{"compound": "tetragonal dichromium carbide", "space_group": "No. 140", "method": "MACE-MPA-0 (machine-learned potential)", "volume [Å³ per atom]": 8.7}
{"compound": "AgZn2GaO4", "space_group": "I-42m", "method": "r2SCAN meta-GGA", "highest polar longitudinal frequency [cm-1]": 664}